Simulation summary

BeMg₃Se₄ (#160); CAM-B3LYP+SOC; computed minimum direct band gap: 6.242 eV
NaLaTiO₄ (#129); DFT-PBEsol; computed minimum direct band gap: 2.439 eV
hexagonal close-packed argon, under an applied pressure of 2 GPa; rVV10; computed minimum direct band gap: 8.651 eV [experiment: Ar (fcc, Fm-3m) at ambient pressure: band gap 14.2 eV]
Ge5SSe4 (C2/m); DFT-HSE06; computed minimum direct band gap: 0.167 eV
tetragonal LiYO₂; DFT-PBEsol; computed minimum direct band gap: 4.330 eV
Al₄BP₅ (#160), lattice parameters set to Al₄BAs₅ values; optB86b-vdW; computed minimum direct band gap: 0.857 eV
BaAl₂ZrO₆ (#14); DFT-HSE06; computed minimum direct band gap: 5.700 eV
bismuth disulfide (BiS₂) (#2); r2SCAN50; computed minimum direct band gap: 4.102 eV
GeH3Cl (Cmc21), at 4 GPa; MS0; computed minimum direct band gap: 5.423 eV
Hg₂Ge₂P₃Bi (#5); HSEsol; computed minimum direct band gap: 0.195 eV
CaBi₂O₄ (#43), (010) surface, 11.9 Å thick film; HISS+SOC; computed minimum direct band gap: 3.415 eV
NaCaP (#216); MS0; computed minimum direct band gap: 2.548 eV
SrRuFeO₆ (#163), biaxially strained by -3% in the (0001) plane; DFT-PBEsol (remark: doubtful: the gap is so narrow that the bands may be crossed or inverted); computed minimum direct band gap: 0.262 eV
PbZrSi₂O₇ (#5); optB86b-vdW; computed minimum direct band gap: 3.734 eV
C6H7N3O3 (P21/c), +1.6% biaxial strain in the (001) plane, other dimensions held; N12; computed minimum direct band gap: 3.179 eV
Al₂AsSbO₈ (#65); MGGAC; computed minimum direct band gap: 3.007 eV